Q: What does DFT-LDA give for SnTe (tin monotelluride) (space group R-3m, #166)?
A: The unit cell volume (hexagonal axes, 12 atoms) is 371.2 Å³.

Task: estimate the DFT (PBE) result for hcp iron(I) hydride (space group P6_3/mmc, #194).
Answer: unit cell volume (Z = 2) 26.20 Å³ and volume per atom 6.550 Å³

Task: estimate the DFT (PBEsol) result for SnCN2H5Br3 (space group Amm2, #38).
Answer: unit cell volume (24 atoms) 417.9 Å³

Q: What does DFT (PBEsol) give for Al2PAs (space group R-3m, #166)?
A: The unit cell volume (hexagonal axes) is 204.3 Å³ and the number of formula units Z is 3.

Task: estimate the PET-MAD-S 1.6 (machine-learned potential) result for rock-salt YP (space group Fm-3m).
Answer: unit cell volume 184.1 Å³ and number of formula units Z 4

Q: What does vdW-DF3-opt2 give for B2 cobalt monoaluminide (space group Pm-3m, #221)?
A: The unit cell volume is 22.76 Å³ and the number of formula units Z is 1.

Task: estimate the r2SCAN+rVV10 result for PbLu2Se4 (space group Cmmm, #65).
Answer: unit cell volume (14 atoms) 369.6 Å³

Task: estimate the HSE06 hybrid DFT result for TaV7 (space group I4/mmm).
Answer: unit cell volume 219.5 Å³, number of formula units Z 2 and volume per atom 13.72 Å³

Task: estimate the r2SCAN meta-GGA result for Li3Ca2TaO6 (space group C2/m, #12).
Answer: unit cell volume 274.3 Å³ and number of formula units Z 2

Task: estimate the DFT (PBE) result for LaTe3 (lanthanum tritelluride) (space group Cmcm, #63).
Answer: unit cell volume 551.5 Å³, number of atoms in the cell 16 and volume per atom 34.47 Å³

Q: What does r2SCAN meta-GGA give for TiWO5 (space group I4mm, #107)?
A: The unit cell volume (Z = 2) is 242.1 Å³.

Task: estimate the r2SCAN meta-GGA result for Tl3AlSn4 (space group Cmmm, #65).
Answer: unit cell volume (Z = 2) 441.7 Å³ and volume per atom 27.61 Å³

Q: What does DFT (PBE) give for LiPt2Al (space group Fm-3m)?
A: The unit cell volume is 217.8 Å³, the number of atoms in the cell is 16 and the volume per atom is 13.61 Å³.

Q: What does r2SCAN+rVV10 give for Sr3MgAs2F4 (space group R3m, #160)?
A: The unit cell volume (hexagonal axes) is 593.7 Å³ and the number of formula units Z is 3.

Task: estimate the r2SCAN meta-GGA result for Cu3Mg8SbO12 (space group P-31m, #162).
Answer: unit cell volume 285.8 Å³, number of atoms in the cell 24 and volume per atom 11.91 Å³

Task: estimate the DFT (PBE) result for Al2S3 (aluminium sulphide) (space group R-3c, #167).
Answer: unit cell volume (hexagonal axes, 30 atoms) 525.6 Å³ and volume per atom 17.52 Å³

Task: estimate the r2SCAN+D3(BJ) result for GaAlS3 (space group Cmc2_1, #36).
Answer: unit cell volume (Z = 4) 389.3 Å³ and volume per atom 19.46 Å³

Task: estimate the HSE06 hybrid DFT result for Lu2SbTe (space group R3m).
Answer: unit cell volume (hexagonal axes, Z = 3) 339.6 Å³

Q: What does MACE-MPA-0 (machine-learned potential) give for Sr4IrRuO8 (space group Cmmm, #65)?
A: The unit cell volume (Z = 2) is 396.4 Å³ and the volume per atom is 14.16 Å³.

Q: What does DFT (PBEsol) give for NbW3 (space group Pm-3m, #221)?
A: The unit cell volume (Z = 1) is 65.96 Å³ and the volume per atom is 16.49 Å³.

Task: estimate the r2SCAN meta-GGA result for LuTlH3 (space group Pm-3m, #221).
Answer: unit cell volume 67.90 Å³, number of atoms in the cell 5 and volume per atom 13.58 Å³

Q: What does r2SCAN+U give for TlNiSO4 (space group P2_1/m, #11)?
A: The unit cell volume (Z = 2) is 221.8 Å³.

Q: What does r2SCAN meta-GGA give for CoTe7Se8O32 (space group P1, #1)?
A: The unit cell volume (Z = 1) is 750.2 Å³.

Task: estimate the r2SCAN meta-GGA result for Cs2H2SeS (space group Pm).
Answer: unit cell volume 196.7 Å³ and number of atoms in the cell 6

Q: What does PET-OMat-S (machine-learned potential) give for Sr2AuAl (space group R3m, #160)?
A: The unit cell volume (hexagonal axes, 12 atoms) is 428.9 Å³.

Q: What does HSE06 hybrid DFT give for MgPd2Sn (space group Fm-3m, #225)?
A: The unit cell volume is 267.4 Å³, the number of atoms in the cell is 16 and the volume per atom is 16.72 Å³.

Q: What does DFT (PBEsol) give for KLi6Sc (space group R-3m, #166)?
A: The unit cell volume (hexagonal axes) is 651.4 Å³ and the number of atoms in the cell is 24.

Q: What does HSE06 hybrid DFT give for In2AlAs3 (space group P63mc)?
A: The unit cell volume (Z = 2) is 318.5 Å³.

Task: estimate the HSE06 hybrid DFT result for CsTlCu2F4 (space group I222, #23).
Answer: unit cell volume 346.2 Å³, number of atoms in the cell 16 and volume per atom 21.64 Å³

Task: estimate the r2SCAN meta-GGA result for ScRuGe (space group P-62m).
Answer: unit cell volume 145.0 Å³, number of atoms in the cell 9 and volume per atom 16.11 Å³

Q: What does DFT (PBE) give for zinc-blende AlAs (space group F-43m)?
A: The unit cell volume (Z = 4) is 188.7 Å³.

Q: What does r2SCAN meta-GGA give for CuGaSi (space group F-43m, #216)?
A: The unit cell volume (12 atoms) is 189.0 Å³ and the volume per atom is 15.75 Å³.